First-principles data

Calculations on PbY2I2 [P-3m1, No. 164] with r2SCAN+rVV10 shifted to the HSE06 gap yield a long-wavelength refractive index of 3.40, an electronic part of the relative permittivity (ε_el) of 11.6, a n(589 nm) of 2.35, an optical birefringence (λ → ∞) of 0.752, a refractive-index anisotropy at 589 nm of 1.805 and a direct-transition absorption onset at α = 1 × 10⁴ cm⁻¹ of 0.92 eV.

Calculations on BaSrCaBr6 [P-31c, No. 163] with r2SCAN+rVV10 shifted to the HSE06 gap yield a long-wavelength refractive index of 1.72, an electronic part of the relative permittivity (ε_el) of 2.97, a n(589 nm) of 1.76, an optical birefringence (λ → ∞) of 0.018, a refractive-index anisotropy at 589 nm of 0.019 and a reciprocal dispersive power of 35.